HSE06 gives the lithium bismuth sulfide LiBiS$_2$ [No. 141] a birefringence at 248 nm from the HSE06 band structure of 1.728 and a HSE06 refractive index at 248 nm of 1.73.